Simulation summary

r²SCAN gives HgSb₂ [#164] a volume of the unit cell of 89.62 Å³ and a number of atoms in the cell of 3.
SevenNet-0 (machine-learned potential) predicts that La₂PbZrO₆ [#148] has a volume of the unit cell (hexagonal axes) of 504.3 Å³ and a number of formula units Z of 3.
PBEsol predicts that TiNbGe2 [Cmmm] has a volume of the unit cell (8 atoms) of 128.3 Å³ and a volume per atom of 16.03 Å³.
PBEsol gives Sr₃Zn₂Sn₂ [#71] a volume of the unit cell of 420.3 Å³, a number of formula units Z of 2 and a volume per atom of 30.02 Å³.
PBE+U predicts that Mn₂V₃O₈ [#186] has a volume of the unit cell of 303.7 Å³ and a number of formula units Z of 2.
LDA gives Al4B3P7 [Cm] a volume of the unit cell (Z = 2) of 450.3 Å³ and a volume per atom of 16.08 Å³.
SCAN predicts that CaNi₂As₂ [#139] has a volume of the unit cell of 161.5 Å³, a number of atoms in the cell of 10 and a volume per atom of 16.15 Å³.
PBE+D2 predicts that 1T-TiSe2 [P-3m1] has a volume of the unit cell (3 atoms) of 65.78 Å³.